DFT results

When PuPdP (P6_3/mmc) is calculated with r2SCAN, the unit cell volume is 117.8 Å³ and the number of formula units Z is 2.
We ran MACE-MPA-0 (machine-learned potential) on Rb2Hg4ScAlTe8 (P222) and found that its unit cell volume (16 atoms) is 663.0 Å³.
When FeIr3Sn4 (R3) is calculated with PBEsol (remark: not the ground state), the unit cell volume (hexagonal axes) is 405.8 Å³, the number of atoms in the cell is 24 and the volume per atom is 16.91 Å³.
When 3R-MoSe2 (R3m) is calculated with LDA, the unit cell volume (hexagonal axes, 9 atoms) is 173.8 Å³.
When LuMgPdIn4 (P4/mmm) is calculated with PBEsol, the unit cell volume (7 atoms) is 153.4 Å³ and the volume per atom is 21.92 Å³.
When Cd2SSe (R3m) is calculated with SevenNet-0+D3(BJ) (machine-learned potential), the unit cell volume (hexagonal axes) is 323.6 Å³ and the number of formula units Z is 3.
We ran r²SCAN+rVV10 on SnZr2S2Se4 (C2) and found that its unit cell volume (18 atoms) is 456.3 Å³.
When PtCu5 (P4/mmm) is calculated with HSE06, the unit cell volume (Z = 1) is 75.37 Å³ and the volume per atom is 12.56 Å³.
We ran PET-OMAD-S (machine-learned potential) on GaB3N2P2 (Cm) and found that its unit cell volume (Z = 4) is 351.8 Å³ and its volume per atom is 10.99 Å³.
We ran r2SCAN on α-MoSi2 (I4/mmm) and found that its unit cell volume (6 atoms) is 80.16 Å³ and its volume per atom is 13.36 Å³.
We ran PET-OMAD-S (machine-learned potential) on CsRbGeBrI5 (Imm2) and found that its unit cell volume is 690.6 Å³, its number of formula units Z is 2 and its volume per atom is 38.36 Å³.
We ran r2SCAN on Pt3Sn4 (C2/m) and found that its unit cell volume is 292.5 Å³ and its number of formula units Z is 2.